{"formula": "monoclinic C3H9Cl3GaOP", "sg": "Cc", "xc": "r²SCAN+rVV10", "mean electron mass [m_e]": 0.78}